crystal  space group  theory  result
terbium copper germanide Tb3Cu2Ge4  C2/m, No. 12  DFT-r2SCAN  unit-cell volume (Z = 2) 354.4 Å³
CuNbSe3  R-3  MACE-MPA-0 (machine-learned potential)  unit-cell volume (hexagonal axes, Z = 6) 613.1 Å³